Computed values

Q: What does r2SCAN give for MgZr3C2 [P63/mmc]?
A: The conventional cell volume (12 atoms) is 206.3 Å³ and the volume per atom is 17.19 Å³.

Q: What does r²SCAN+rVV10 give for Hf2NbTe2 [I4/mmm]?
A: The unit-cell volume (10 atoms) is 240.1 Å³.

Q: What does r²SCAN+rVV10 give for NaCl-type BaPo?
A: The cell volume V (Z = 4) is 365.2 Å³.

Q: What does PBEsol give for NaSbS2 [C2/m, No. 12]?
A: The unit-cell volume (Z = 4) is 357.3 Å³.

Q: What does r2SCAN give for Lu5ScHf2N8 [Immm, No. 71]?
A: The conventional cell volume is 402.2 Å³, the number of atoms in the cell is 32 and the volume per atom is 12.57 Å³.

Task: estimate the r2SCAN result for Ti3Mn2Rh [P-3m1, No. 164].
Answer: volume of the unit cell (6 atoms) 82.08 Å³

Q: What does r2SCAN give for Zn2Ga2Al3 [C2/m]?
A: The cell volume is 222.8 Å³, the number of formula units Z is 2 and the volume per atom is 15.92 Å³.

Task: estimate the PBEsol result for MgCoAs [Pnma, No. 62].
Answer: cell volume (Z = 4) 171.8 Å³ and volume per atom 14.32 Å³